First-principles data

[PBEsol] Cu4Al4PSe6Br [No. 216]: cell volume = 1356 Å³, number of formula units Z = 4
[r2SCAN] Y2CTe [No. 160]: cell volume (hexagonal axes, 12 atoms) = 269.3 Å³, volume per atom = 22.44 Å³
[PBEsol] Al3Y3AgCuCd [No. 174]: cell volume = 183.1 Å³, number of formula units Z = 1
[PET-OMat-S (machine-learned potential)] Fe2CoNiB2 [No. 42]: cell volume (Z = 4) = 212.1 Å³, volume per atom = 8.839 Å³
[r²SCAN+U] Rb2VCl4 [I4/mmm]: cell volume = 404.9 Å³, number of formula units Z = 2, volume per atom = 28.92 Å³
[r²SCAN+rVV10] Cs3LiF4 [No. 167]: cell volume (hexagonal axes) = 1080 Å³, number of formula units Z = 6, volume per atom = 22.50 Å³
[TM] Cu3Ir [No. 139]: cell volume = 96.81 Å³, number of atoms in the cell = 8, volume per atom = 12.10 Å³
[AM05] Fe2P-type Pt2Ge [No. 189]: cell volume = 136.0 Å³, number of atoms in the cell = 9, volume per atom = 15.11 Å³
[MEAM (force field)] V2Pt [No. 139]: cell volume (Z = 2) = 85.06 Å³, volume per atom = 14.18 Å³
[r²SCAN+rVV10] C15H14N2O2S [No. 2]: cell volume (68 atoms) = 667.1 Å³, volume per atom = 9.810 Å³
[PBE+D4] BaBiO2I [No. 63]: cell volume = 514.1 Å³, number of formula units Z = 4
[MACE-MPA-0 (machine-learned potential)] antiperovskite Sr3SnO [No. 221]: cell volume = 137.4 Å³, number of formula units Z = 1
[r²SCAN+rVV10] BiInO2 [No. 166]: cell volume (hexagonal axes, Z = 3) = 199.4 Å³
[r2SCAN] Hg2Be3Se3Te2 [No. 8]: cell volume (20 atoms) = 474.3 Å³
[r²SCAN+D3(BJ)] 1T-PtSe2 [P-3m1]: cell volume (3 atoms) = 62.81 Å³, volume per atom = 20.94 Å³
[PET-MAD-S 1.6 (machine-learned potential)] Mg2Zn4Se3S2Te [No. 1]: cell volume (12 atoms) = 283.9 Å³, volume per atom = 23.66 Å³
[PBE+D3(BJ)] AuBiH4 [No. 65]: cell volume = 151.7 Å³, number of formula units Z = 2
[r²SCAN+U] CaFeO2 [P-421m]: cell volume = 102.5 Å³, number of atoms in the cell = 8, volume per atom = 12.81 Å³
[r²SCAN+rVV10] Bi2ZrO5 [No. 1]: cell volume = 490.6 Å³, number of atoms in the cell = 32
[r²SCAN+rVV10] KSn2P2 [No. 166]: cell volume (hexagonal axes, Z = 3) = 389.8 Å³, volume per atom = 25.99 Å³
[PBE] Ag3In2 [No. 166]: cell volume (hexagonal axes, 15 atoms) = 308.7 Å³, volume per atom = 20.58 Å³
[r2SCAN] Y2Mo4O15 [No. 14]: cell volume (42 atoms) = 669.1 Å³, volume per atom = 15.93 Å³
[r2SCAN] Ca3CuN2O [No. 123]: cell volume (7 atoms) = 104.0 Å³
[r²SCAN+U] La4Ni2O9 [No. 134]: cell volume (Z = 2) = 383.4 Å³